When CaV2O6 (space group C2/m) is calculated with BEEF-vdW, the unit cell volume (Z = 2) is 273.6 Å³ and the volume per atom is 15.20 Å³.
When vacancy-ordered double perovskite cesium hexachloroplumbate(IV) is calculated with DFT (PBEsol), the cell volume (Z = 4) is 1125 Å³ and the volume per atom is 31.25 Å³.
When potassium tetracyanocadmate (K2Cd(CN)4) (space group Fd-3m, cubic) is calculated with HSE06+D3, the unit cell volume (Z = 8) is 2088 Å³ and the volume per atom is 23.73 Å³.
When Cu2TaPdTe4 (space group P-42m, tetragonal) is calculated with DFT (r2SCAN), the unit cell volume (Z = 1) is 216.8 Å³ and the volume per atom is 27.10 Å³.
We ran r2SCAN+rVV10 on Cs6Te2Se (space group Immm, orthorhombic) and found that its cell volume is 983.5 Å³ and its number of atoms in the cell is 18.
When B11 TiAg is calculated with RPBE, the unit-cell volume is 72.44 Å³, the number of atoms in the cell is 4 and the volume per atom is 18.11 Å³.
When SeS3 (space group Im-3m, cubic) is calculated with MACE-MPA-0 (machine-learned potential), the unit cell volume is 150.6 Å³ and the number of formula units Z is 2.
We ran hybrid DFT (HSE06) on Ni5GeGa (space group P4/mmm) and found that its unit-cell volume is 84.02 Å³, its number of atoms in the cell is 7 and its volume per atom is 12.00 Å³.
We ran DFT (r2SCAN) on In3Ga2AsBi4 (space group R3m) and found that its volume of the unit cell (hexagonal axes) is 1015 Å³ and its number of formula units Z is 3.
We ran r2SCAN+rVV10 on Sc3Zr2Sb3 (space group P6_3/mcm, hexagonal) and found that its unit-cell volume is 361.9 Å³, its number of formula units Z is 2 and its volume per atom is 22.62 Å³.
We ran DFT (r2SCAN) on InAl2P3 (space group Cc, monoclinic) and found that its unit-cell volume is 530.3 Å³ and its number of atoms in the cell is 24.
We ran SevenNet-0 (machine-learned potential) on Zr2AlN (space group R-3m, rhombohedral) and found that its unit cell volume (hexagonal axes, 12 atoms) is 200.6 Å³.
We ran PET-OMAD-S (machine-learned potential) on Zr4Ta2NbVGe4 (space group C2/m, monoclinic) and found that its conventional cell volume (Z = 2) is 426.1 Å³.
When fcc platinum is calculated with PW91, the unit-cell volume is 62.77 Å³, the number of atoms in the cell is 4 and the volume per atom is 15.69 Å³.
We ran DFT (r2SCAN) on Mn2FeIr5 (space group P4/mmm) and found that its volume of the unit cell is 109.6 Å³ and its number of atoms in the cell is 8.
When CuCdAlS3 (space group Cm, monoclinic) is calculated with DFT (r2SCAN), the unit-cell volume is 245.5 Å³, the number of atoms in the cell is 12 and the volume per atom is 20.46 Å³.
We ran DFT (r2SCAN) on LaNi (space group P6_3/mmc, hexagonal) and found that its cell volume V is 92.09 Å³, its number of formula units Z is 2 and its volume per atom is 23.02 Å³.
When K3NaCu4Mo4N8 (space group I-4m2, tetragonal) is calculated with DFT (PBE), the unit cell volume is 660.7 Å³, the number of formula units Z is 2 and the volume per atom is 16.52 Å³.
We ran DFT (PBEsol) on Ta2Re2W3 (space group Cm, monoclinic) and found that its conventional cell volume (Z = 2) is 221.7 Å³ and its volume per atom is 15.84 Å³.
When chalcopyrite MgGeSb2 is calculated with r2SCAN+rVV10, the volume of the unit cell (Z = 4) is 496.5 Å³ and the volume per atom is 31.03 Å³.
When half-Heusler MnPtSn is calculated with HSE12s, the conventional cell volume is 246.5 Å³, the number of atoms in the cell is 12 and the volume per atom is 20.54 Å³.
We ran DFT (r2SCAN) on MnCoNiGe (space group P2_1/m, monoclinic) and found that its conventional cell volume is 96.48 Å³, its number of formula units Z is 2 and its volume per atom is 12.06 Å³.
When InPbSb2 (space group R-3m, rhombohedral) is calculated with DFT (PBEsol), the unit cell volume (hexagonal axes, 12 atoms) is 347.8 Å³ and the volume per atom is 28.98 Å³.
When UAu2Si2 (space group I4/mmm, tetragonal) is calculated with DFT (PBE), the cell volume (10 atoms) is 186.2 Å³.